According to r²SCAN+rVV10, In15 La1 Sb16 (Cm) has a magnetic moment per formula unit of 0.00 μB.
At the DFT (r2SCAN) level, Rh2 Ru1 Sn3 U3 (P-6) (remark: another spin order may be lower) shows a magnetic moment per formula unit of 6.41 μB.
At the r²SCANh level, Al1 As1 Hg1 Te1 (Pmm2) shows a magnetic moment per formula unit of 0.00 μB.
According to r²SCAN+U, F6 Fe1 Mg1 Tl2 (Immm) has a magnetic moment per formula unit of 0.00 μB.